Computed values

1. Fe₂P (space group Pnma): DFT-r2SCAN (remark: doubtful: it relaxed to a cell whose proportions differ from the given one's by over 8%) total spin moment per formula unit 3.06 μB
2. Co₂PdNi₉ (space group P4/mmm): SCAN+rVV10 total spin moment per formula unit 10.66 μB
3. TiNb₃O₆ (space group R-3): DFT-r2SCAN total spin moment per formula unit 0.00 μB
4. NdAl3(BO3)4 (space group R32): DFT-r2SCAN (remark: 4f moments left out) total spin moment per formula unit 0.00 μB
5. FeVO₄ (space group P-43m): DFT-r2SCAN total spin moment per formula unit 0.00 μB
6. ErHgTl (space group P63mc): DFT-r2SCAN (remark: 4f moments left out) total spin moment per formula unit 0.00 μB
7. Nd₅Co₂O₁₂ (space group C2/m): DFT-r2SCAN (remark: 4f moments left out; the magnetic order is undecided) total spin moment per formula unit 3.00 μB
8. Pb₂RuTaO₆ (space group P4/mmm): DFT-PBEsol (remark: another spin order may be lower) total spin moment per formula unit 0.94 μB
9. AgIrO₂ (space group R-3m): DFT-r2SCAN total spin moment per formula unit 0.00 μB
10. CrSi2-type WAl₂ (space group P6₂22): DFT-PBE total spin moment per formula unit 0.00 μB
11. Ca2Mn2O5 (space group Pbam): DFT (LDA) (remark: not the ground state) total spin moment per formula unit 7.94 μB
12. WVO₄ (space group Imm2): DFT-HSE06 (remark: another spin order may be lower) total spin moment per formula unit 3.0 μB
13. BaAl₂S₄ (space group Ama2): r2SCAN+rVV10 total spin moment per formula unit 0.00 μB
14. MnSnSe3 (space group R3): DFT-HSE06 (remark: another spin order may be lower) total spin moment per formula unit 3.78 μB
15. CaIn2O4 (space group Fd-3m): HSEsol total spin moment per formula unit 0.00 μB
16. Ca₃Bi₂Ti₃O₁₂ (space group Ia-3d): DFT-r2SCAN total spin moment per formula unit 0.00 μB